First-principles data

MgBr2 on GaSe was studied in r²SCAN+rVV10 with HSE06 band edges (remark: this method failed a lab check: barrier for holes), where its VBM of GaSe relative to MgBr2 equals 1.73 eV.
monolayer PtTe2 stacked on monolayer MoSeTe was studied in r²SCAN+rVV10 with HSE06 band edges (remark: this method failed a lab check: barrier for holes), where its VBM of MoSeTe relative to PtTe2 equals -0.534 eV.